- cristobalite-type BAsO4 in I-4: r²SCAN+rVV10, harmonic, at constant volume harmonic heat capacity C_V at 298 K (r2SCAN) 86.4 J/(mol K)
- MgTa2N4 in I-42d: PET-MAD, harmonic, on a structure that the potential relaxed and DFT didn't upper edge divided by lower edge of the lowest-frequency gap in the phonon spectrum computed with a machine-learning force field (1 without a gap) 1.02, E_ZP (ML potential) 73.3 meV/atom, harmonic lattice entropy at 298 K from ML force field phonons 130.2 J/(mol K)
- TiOsIrIn in F-43m: PBEsol+DMFT γ_el 0.552 mJ/(mol K²)
- ScRhCu₄ in F-43m: r2SCAN meta-GGA E_hull 74 meV/atom, cohesive energy E_c 4.46 eV atom⁻¹, electronic density of states at the Fermi level N(E_F) 0.61 per eV per atom, γ_band 8.64 mJ/(mol K²), density ρ 8.43 g/cc
- Sc₂C in R-3m: a learned potential, harmonic, on a structure that the potential relaxed and DFT didn't upper edge divided by lower edge of the lowest-frequency gap in the phonon spectrum computed with a machine-learning force field (1 without a gap) 1.09, E_ZP (ML potential) 58.2 meV/atom, harmonic lattice entropy at 298 K from ML force field phonons 59.4 J/(mol K)
- Al₂Se₂S in Cc: a learned potential, harmonic, on a structure that the potential relaxed and DFT didn't upper edge divided by lower edge of the lowest-frequency gap in the phonon spectrum computed with a machine-learning force field (1 without a gap) 1.2, E_ZP (ML potential) 44.5 meV/atom, harmonic lattice entropy at 298 K from ML force field phonons 142.0 J/(mol K)
- MgCaO₂ in Pmmn: PET-OMAD-S (machine-learned potential) min. optical phonon freq. at Γ (imag. as negative) 136.2 cm-1, average linear thermal expansion coefficient at 300 K 13.64 ppm/K, mode-averaged Grüneisen parameter at T = 300 K 1.783, C_p(300 K) 82.60 J/(mol K), 298.15 K entropy 72.64 J/(mol K)
- KLi₄Ag₃Cl₁₂ in Im-3: r2SCAN meta-GGA E_hull 20 meV/atom, cohesive energy E_c 2.86 eV atom⁻¹, electronic density of states at the Fermi level N(E_F) 0.74 per eV per atom, γ_band 35.0 mJ/(mol K²), density ρ 3.17 g/cc
- MgRhCo₂C in P4/mmm, +1.5% biaxial strain parallel to (001): PBEsol+DMFT γ_el 23.295 mJ/(mol K²)
- Ba₂Ag₂Zn in C2/m: r2SCAN meta-GGA E_hull 18 meV/atom, cohesive energy E_c 2.51 eV atom⁻¹, electronic density of states at the Fermi level N(E_F) 0.62 per eV per atom, γ_band 7.25 mJ/(mol K²), density ρ 5.77 g/cc
- Ti₄TaCu₃ in P4/mmm: PBEsol+DMFT γ_el 31.952 mJ/(mol K²)
- amorphous La2Si2O7: r²SCAN+rVV10 (remark: a learned potential made the glass) vibrational entropy at 300 K 2.37 k_B per atom, zero-point vibrational energy (ZPVE) 79.0 meV/atom
- CeCo₂Ga₈ in Pbam: r2SCAN meta-GGA E_hull 0.0 meV/atom, cohesive energy E_c 3.64 eV atom⁻¹, electronic density of states at the Fermi level N(E_F) 0.29 per eV per atom, γ_band 7.6 mJ/(mol K²), density ρ 7.72 g/cc
- RuPdSi in F-43m: DFT-LDA min. optical phonon freq. at Γ (imag. as negative) 226.4 cm-1, average linear thermal expansion coefficient at 300 K 6.467 ppm/K, mode-averaged Grüneisen parameter at T = 300 K 1.684, C_p(300 K) 68.31 J/(mol K), 298.15 K entropy 80.46 J/(mol K)
- Ni6IrCu2 in C2/m: r2SCAN meta-GGA E_hull 119 meV/atom, cohesive energy E_c 4.64 eV atom⁻¹, electronic density of states at the Fermi level N(E_F) 1.09 per eV per atom, γ_band 23.13 mJ/(mol K²), density ρ 10.84 g/cc, SOC-corrected formation energy 0.110 eV atom⁻¹
- Ti₄Co₇Ge₆ in Im-3m: r2SCAN meta-GGA constant-volume heat capacity at 50 K 70 J/(mol K), constant-volume heat capacity at 100 K 218 J/(mol K), constant-volume heat capacity at 200 K 348 J/(mol K), constant-volume heat capacity at 298 K 388 J/(mol K), constant-volume heat capacity at 600 K 415 J/(mol K), constant-volume heat capacity at 1000 K 420 J/(mol K)
- Ni2PtTe6 in C2/m: r²SCAN+rVV10 E_hull 6 meV/atom, cohesive energy E_c 3.74 eV atom⁻¹, electronic density of states at the Fermi level N(E_F) 0.47 per eV per atom, γ_band 9.90 mJ/(mol K²), density ρ 8.49 g/cc, SOC-corrected formation energy -0.290 eV atom⁻¹
- Y₂Ti₄Al₃C₃ in C2/c: r2SCAN meta-GGA E_hull 16 meV/atom, cohesive energy E_c 5.81 eV atom⁻¹, electronic density of states at the Fermi level N(E_F) 0.38 per eV per atom, γ_band 10.7 mJ/(mol K²), density ρ 4.32 g/cc
- Y₂Sb₂O in C2/m: r²SCAN+rVV10 E_hull 87 meV/atom, cohesive energy E_c 5.41 eV atom⁻¹, electronic density of states at the Fermi level N(E_F) 0.18 per eV per atom, γ_band 2.10 mJ/(mol K²), density ρ 5.93 g/cc, SOC-corrected formation energy -1.985 eV atom⁻¹
- MnZn5 in P4/mmm: r2SCAN meta-GGA E_hull 46 meV/atom, cohesive energy E_c 1.79 eV atom⁻¹, electronic density of states at the Fermi level N(E_F) 0.39 per eV per atom, γ_band 5.46 mJ/(mol K²), density ρ 7.53 g/cc
- K₆O₃Cl in P2₁/m: r²SCAN+rVV10 E_hull 62 meV/atom, cohesive energy E_c 2.91 eV atom⁻¹, electronic density of states at the Fermi level N(E_F) 0.63 per eV per atom, γ_band 14.8 mJ/(mol K²), density ρ 2.29 g/cc
- Ti₂PdCu₂ in P4/nmm: r2SCAN meta-GGA E_hull 14 meV/atom, cohesive energy E_c 4.57 eV atom⁻¹, electronic density of states at the Fermi level N(E_F) 0.41 per eV per atom, γ_band 4.80 mJ/(mol K²), density ρ 7.71 g/cc
- BaLaCuO2(BO3) in P4bm: r2SCAN meta-GGA 50 K vibrational entropy 16.2 J/(mol K), 100 K vibrational entropy 58.5 J/(mol K), 200 K vibrational entropy 138.6 J/(mol K), 298 K vibrational entropy 201.6 J/(mol K), 600 K vibrational entropy 333.9 J/(mol K), 1000 K vibrational entropy 441.9 J/(mol K)
- Hf2FeZn in P4/mmm: r2SCAN meta-GGA E_hull 27 meV/atom, cohesive energy E_c 4.92 eV atom⁻¹, electronic density of states at the Fermi level N(E_F) 0.57 per eV per atom, γ_band 5.36 mJ/(mol K²), density ρ 11.76 g/cc, SOC-corrected formation energy -0.212 eV atom⁻¹